With mTASK, we obtain for delafossite silver aluminate (R-3m) (+1.5% biaxial strain in the (10-10) plane) a computed smallest direct gap of 3.760 eV.